First-principles data

[DFT-PBEsol] tetragonal ZnSiBi2 in I-42d, No. 122: conventional cell volume (Z = 4) = 482.4 Å³, volume per atom = 30.15 Å³
[PET-OMat-S (machine-learned potential)] monoclinic Mo2V2Si7Ge in Cm, No. 8: cell volume V = 323.2 Å³, number of formula units Z = 2
[DFT (r2SCAN)] CsKHgTe in P4222: volume of the unit cell (Z = 4) = 652.1 Å³
[DFT (r2SCAN)] MgZnO2 in P-6m2: conventional cell volume = 44.63 Å³, number of formula units Z = 1
[DFT (r2SCAN)] monoclinic TiScNa2O4 in P2/m, No. 10: cell volume (8 atoms) = 89.66 Å³, volume per atom = 11.21 Å³
[DFT (LDA)] rhombohedral Ga2Ag2SSe3 in R3m, No. 160: volume of the conventional unit cell (hexagonal axes) = 516.9 Å³, number of atoms in the cell = 24
[HISS] triclinic In2YCsBr5Cl in P1, No. 1: cell volume (Z = 1) = 411.4 Å³, volume per atom = 41.14 Å³
[PET-OMAD-S (machine-learned potential)] orthorhombic Ge2Sn3 in Imma, No. 74: unit cell volume = 595.7 Å³, number of atoms in the cell = 20
[DFT (r2SCAN)] trigonal BaGe2 in P-3m1, No. 164: volume of the conventional unit cell (Z = 1) = 83.82 Å³
[DFT-PBEsol] rhombohedral Cr2OSe in R-3m, No. 166: volume of the conventional unit cell (hexagonal axes, 12 atoms) = 161.7 Å³, volume per atom = 13.47 Å³
[HISS] orthorhombic Ni2Pt3CoSi3 in Imm2, No. 44: volume of the unit cell = 235.7 Å³, number of formula units Z = 2
[rVV10] Sn2CdS3 in I4/mmm: volume of the conventional unit cell (12 atoms) = 292.6 Å³
[DFT (r2SCAN)] rhombohedral ScTbSe2 in R-3m, No. 166: volume of the conventional unit cell (hexagonal axes) = 532.1 Å³, number of formula units Z = 6
[DFT (r2SCAN)] monoclinic PtZr3B3 in P2/m, No. 10: volume of the conventional unit cell (Z = 8) = 760.5 Å³, volume per atom = 13.58 Å³
[r2SCAN+rVV10] tetragonal Co2Fe4SiP in P-4m2, No. 115: conventional cell volume (8 atoms) = 85.04 Å³
[PET-OMat-S (machine-learned potential)] trigonal W5TiN6 in P-31m, No. 162: volume of the conventional unit cell = 121.3 Å³, number of atoms in the cell = 12
[SevenNet-0 (machine-learned potential)] orthorhombic AgPdSc2 in Immm, No. 71: cell volume (8 atoms) = 154.2 Å³
[MS2] GaAlPAs in P3m1: unit cell volume = 86.89 Å³, number of atoms in the cell = 4
[vdW-DF2] rhombohedral PbSnGe2 in R3m, No. 160: cell volume V (hexagonal axes) = 430.0 Å³, number of atoms in the cell = 12, volume per atom = 35.84 Å³
[SCAN] cubic InAg2Ti in F-43m, No. 216: unit cell volume = 284.7 Å³, number of atoms in the cell = 16
[DFT-PBE] TiO2 in P3221: volume of the conventional unit cell (Z = 3) = 181.7 Å³
[DFT-PBEsol] TiPdSi2 in P21/m: unit cell volume (8 atoms) = 117.5 Å³, volume per atom = 14.68 Å³
[WC] monoclinic SnSi5Ge6 in Cm, No. 8: unit cell volume (Z = 2) = 547.9 Å³
[SevenNet-0 (machine-learned potential)] trigonal ZnCu2MgO4 in P3m1, No. 156: conventional cell volume (8 atoms) = 95.72 Å³
[vdW-DF3-opt2] hexagonal Zn2Zr in P6_3/mmc, No. 194: volume of the conventional unit cell = 99.95 Å³, number of formula units Z = 2
[DFT (r2SCAN)] tetragonal RuPrGe in P4/nmm, No. 129: volume of the unit cell = 129.4 Å³, number of formula units Z = 2
[rev-vdW-DF2] D022 Al3Ta in I4/mmm, No. 139: cell volume (Z = 2) = 127.2 Å³
[DFT (r2SCAN)] orthorhombic SnDy2S5 in Pbam, No. 55: volume of the unit cell (16 atoms) = 332.8 Å³
[hybrid DFT (HSE06)] tetragonal AlIr7 in I4/mmm, No. 139: unit cell volume (Z = 2) = 223.3 Å³
[DFT (LDA)] B2SbAs in P-4m2: cell volume (Z = 1) = 61.17 Å³
[PET-OMAD-S (machine-learned potential)] monoclinic Ge2In2STe4 in Cm, No. 8: cell volume (Z = 2) = 487.4 Å³
[HSEsol] Ta2Mo2GeSi in P4mm: conventional cell volume = 92.87 Å³, number of atoms in the cell = 6, volume per atom = 15.48 Å³